NbAuZnAl (Pmmm) by r2SCAN -> second-order elastic constant C11 211 GPa, second-order elastic constant C12 120 GPa, second-order elastic constant C13 117 GPa, second-order elastic constant C22 240 GPa, second-order elastic constant C23 117 GPa, second-order elastic constant C33 218 GPa
VMo2Si6 (C222) by r2SCAN -> second-order elastic constant C11 419 GPa, second-order elastic constant C12 69.0 GPa, second-order elastic constant C13 103 GPa, second-order elastic constant C22 418 GPa, second-order elastic constant C23 96.6 GPa, second-order elastic constant C33 473 GPa
NaZn2(HPO4)(PO4) (P-1) by r2SCAN -> second-order elastic constant C45 3.9 GPa, second-order elastic constant C46 6.3 GPa, second-order elastic constant C56 1.2 GPa
FeRh4Zn2Ga (P4/mmm) by r2SCAN -> second-order elastic constant C11 347 GPa, second-order elastic constant C12 114 GPa, second-order elastic constant C13 163 GPa, second-order elastic constant C33 300 GPa, second-order elastic constant C44 114 GPa, second-order elastic constant C66 69.5 GPa
SrSb2O4 (C2/m) by r2SCAN+rVV10 -> second-order elastic constant C11 45.0 GPa, second-order elastic constant C12 13.1 GPa, second-order elastic constant C13 5.8 GPa, second-order elastic constant C22 141 GPa, second-order elastic constant C23 18.4 GPa, second-order elastic constant C33 26.8 GPa
LaGaTe2 (R-3m) by r2SCAN+rVV10 -> second-order elastic constant C11 57.1 GPa, second-order elastic constant C12 14.2 GPa, second-order elastic constant C13 24.2 GPa, second-order elastic constant C33 50.9 GPa, second-order elastic constant C44 31.1 GPa, second-order elastic constant C14 13.3 GPa
V2Pd4Pt3 (C2/m) by r2SCAN -> second-order elastic constant C46 7.1 GPa
Sc3Ru5Si2 (P4/mbm) by r2SCAN -> second-order elastic constant C11 271 GPa, second-order elastic constant C12 134 GPa, second-order elastic constant C13 117 GPa, second-order elastic constant C33 310 GPa, second-order elastic constant C44 86.3 GPa, second-order elastic constant C66 93.8 GPa
Ba8Pt3Cu (R-3m) by r2SCAN+rVV10 -> second-order elastic constant C11 32.0 GPa, second-order elastic constant C12 12.4 GPa, second-order elastic constant C13 8.6 GPa, second-order elastic constant C33 16.4 GPa, second-order elastic constant C44 3.9 GPa, second-order elastic constant C14 1.6 GPa
AgMoF6 (P-1) by r2SCAN+U -> second-order elastic constant C44 9.6 GPa, second-order elastic constant C55 9.1 GPa, second-order elastic constant C66 5.2 GPa, second-order elastic constant C14 -4.9 GPa, second-order elastic constant C15 5.7 GPa, second-order elastic constant C16 -1.0 GPa
CoPtF6 (R-3) by r2SCAN+U -> second-order elastic constant C11 67.9 GPa, second-order elastic constant C12 11.4 GPa, second-order elastic constant C13 39.2 GPa, second-order elastic constant C33 87.4 GPa, second-order elastic constant C44 45.9 GPa, second-order elastic constant C14 -20.8 GPa
Sc4AlC2Sb (P-6m2) by r2SCAN -> second-order elastic constant C11 195 GPa, second-order elastic constant C12 63.4 GPa, second-order elastic constant C13 43.3 GPa, second-order elastic constant C33 204 GPa, second-order elastic constant C44 59.0 GPa
Bi2SnF8 (C2/m) by r2SCAN (remark: elastically unstable) -> second-order elastic constant C46 6.4 GPa
Y2Pt3Cu (P63/mmc) by r2SCAN -> second-order elastic constant C11 267 GPa, second-order elastic constant C12 99.7 GPa, second-order elastic constant C13 98.5 GPa, second-order elastic constant C33 274 GPa, second-order elastic constant C44 42.4 GPa
C3H5BrCuN3S (P21/c) by r2SCAN+rVV10 -> second-order elastic constant C11 23.0 GPa, second-order elastic constant C12 16.8 GPa, second-order elastic constant C13 10.2 GPa, second-order elastic constant C22 18.7 GPa, second-order elastic constant C23 8.0 GPa, second-order elastic constant C33 40.8 GPa
Y3NiGa3Sn2 (P-62m) by r2SCAN -> second-order elastic constant C11 100 GPa, second-order elastic constant C12 58.8 GPa, second-order elastic constant C13 48.6 GPa, second-order elastic constant C33 151 GPa, second-order elastic constant C44 59.2 GPa